Computed values

Q: What does DFT-r2SCAN give for a neutral V_{Au} center in Y-Au-Ga compound Y3Au7Ga4 (C2/m, no. 12) (2c site (0, 0, 0.5), under Au-rich conditions) (remark: ends as Ga on Au's site beside a vacancy of Ga)?
A: The formation energy of the unrelaxed defect is 1.66 eV.

Q: What does DFT-r2SCAN give for a neutral V_{Si} center in B20 cobalt monosilicide (P213, no. 198) (Si-rich)?
A: The formation energy of the unrelaxed defect is 2.60 eV.

Task: estimate the DFT-r2SCAN result for a neutral Pd vacancy in Zr2MnPd (P4/mmm) (Pd-rich).
Answer: formation energy of the unrelaxed defect 2.21 eV and change in total magnetic moment 0.3 μB

Q: What does DFT-r2SCAN give for a neutral Ge vacancy in ZrGe2 (Cmcm) (site 4c at 0 0.75 0.25, Ge-rich)?
A: The formation energy of the unrelaxed defect is 1.14 eV and the change in total magnetic moment is 0.0 μB.

Q: What does DFT-r2SCAN give for a neutral V_{O} center in BT4 (Pmmn, no. 59) (4e site (0.25, 0.1, 0.76), under O-rich conditions)?
A: The formation energy of the unrelaxed defect is 5.81 eV and the change in total magnetic moment is 0.0 μB.

Q: What does DFT-r2SCAN give for a neutral Y vacancy in YFe4Si2 (Pnnm) (Y-rich)?
A: The formation energy of the unrelaxed defect is 4.60 eV and the change in total magnetic moment is -0.2 μB.

Task: estimate the DFT-r2SCAN result for a neutral V_{Si} center in L21 Fe2MnSi (Si-rich) (remark: ends as Fe on Si's site beside a vacancy of Fe).
Answer: formation energy of the unrelaxed defect 4.87 eV and change in total magnetic moment 3.8 μB

Q: What does DFT-r2SCAN give for a neutral B vacancy in CaB6O10 (P21/c) (site 4e at 0.33 0.55 0.25, B-rich)?
A: The formation energy of the unrelaxed defect is 11.06 eV and the change in total magnetic moment is 1 μB.

Q: What does DFT-r2SCAN give for a neutral Vac_{V} center in copper vanadium oxide Cu11V6O26 (P-1, no. 2) (V-rich chemical potentials, position 2i, (x, y, z) = (0.43, 0.09, 0.25))?
A: The formation energy of the unrelaxed defect is 15.11 eV and the change in total magnetic moment is 3 μB.

Q: What does DFT-r2SCAN give for a neutral V_{Mn} center in B20-type manganese monogermanide (Mn-rich)?
A: The formation energy of the unrelaxed defect is 1.24 eV and the change in total magnetic moment is 3.7 μB.

Q: What does DFT-r2SCAN give for a neutral V_{Al} center in Pu-Fe-Al compound Pu4Fe3Al16 (P4/mmm, no. 123) (under Al-rich conditions, 4j site with fractional coordinates 0.28, 0.28, 0) (remark: ends as Fe on Al's site beside a vacancy of Fe)?
A: The formation energy of the unrelaxed defect is 2.46 eV and the change in total magnetic moment is 1.6 μB.

Q: What does DFT-r2SCAN give for a neutral V_{O} center in Bi2Cu2O2SeS (P4mm, no. 99) (O-rich)?
A: The formation energy of the unrelaxed defect is 3.75 eV and the change in total magnetic moment is 0.0 μB.